Nb₇Ru (space group Im3̄m) by r²SCAN -> unit-cell volume (16 atoms) 276.4 Å³
Mg₂Ta₂O₇ (space group C2/m) by r²SCAN -> unit-cell volume 297.5 Å³, number of formula units Z 2
NpWO6 (space group I4/m) by r2SCAN+U -> unit-cell volume 240.8 Å³, number of atoms in the cell 16
GeSi₉C₂ (space group P3m1) by rev-vdW-DF2 -> unit-cell volume (12 atoms) 218.4 Å³
Ag₂Mg₂SiO₅ (space group C2) by r²SCAN -> unit-cell volume 253.8 Å³, number of atoms in the cell 20
TlSe-type KInS2 (space group I4/mcm) by GGA-PBE -> unit-cell volume (Z = 4) 428.0 Å³
KTl₂NdI₆ (space group R3) by r2SCAN+rVV10 -> unit-cell volume (hexagonal axes) 1388 Å³, number of formula units Z 3, volume per atom 46.26 Å³
Ti₁₀SiGe (space group C2/m) by GGA-PBEsol -> unit-cell volume 378.1 Å³, number of atoms in the cell 24
V3GaC (space group Cmcm) by PET-MAD-S 1.6 (machine-learned potential) -> unit-cell volume (20 atoms) 240.1 Å³
CdRhPtBi (space group F4̄3m) by MACE-MPA-0 (machine-learned potential) -> unit-cell volume 308.6 Å³, number of formula units Z 4
Cd₆SO₅ (space group R3) by HSE -> unit-cell volume (hexagonal axes) 637.6 Å³, number of atoms in the cell 36
NiGa₄N₅ (space group P4̄m2) by r²SCAN -> unit-cell volume (20 atoms) 222.6 Å³
CuW₃TeI₅ (space group P1̄) by r2SCAN+rVV10 -> unit-cell volume (20 atoms) 600.2 Å³, volume per atom 30.01 Å³
ZrSiO₄ (zirconium(IV) silicate) (space group R3̄m) by GGA-PBE -> unit-cell volume (hexagonal axes) 824.1 Å³, number of atoms in the cell 36
ZrAs₂O₆F₂ (space group P3̄m1) by r2SCAN+D3(BJ) -> unit-cell volume (11 atoms) 159.9 Å³
Hf₂TiSiC₄ (space group P3m1) by GGA-PBEsol -> unit-cell volume 108.7 Å³, number of formula units Z 1
TiSn (space group P63/mmc) by rev-vdW-DF2 -> unit-cell volume 109.4 Å³, number of atoms in the cell 4
YbSc₂ZrS₆ (space group C2/m) by r2SCAN+rVV10 -> unit-cell volume (Z = 2) 447.4 Å³
BaNi₂PbSi (space group I4mm) by MACE-MPA-0 (machine-learned potential) -> unit-cell volume (Z = 2) 224.8 Å³, volume per atom 22.48 Å³
ScCrC₂ (space group Pmmn) by GGA-PBEsol -> unit-cell volume (Z = 4) 159.2 Å³
GeSi₂O₆ (space group C2) by rigid-ion Morse (force field) -> unit-cell volume 247.3 Å³, number of atoms in the cell 18
InGa4P3NSb (space group Cm) by r²SCAN -> unit-cell volume 412.6 Å³, number of formula units Z 2
ZrO2 (space group P42/nmc) by r2SCANh -> unit-cell volume 67.26 Å³, number of atoms in the cell 6
SrBaAsCl (space group R3m) by GGA-PBEsol -> unit-cell volume (hexagonal axes) 391.7 Å³, number of atoms in the cell 12